Computed values

Compound  Symmetry  Functional  Mean atomic volume [Å3/atom]
Be$_2$OsTi  Fm-3m  DFT (r2SCAN)  11.4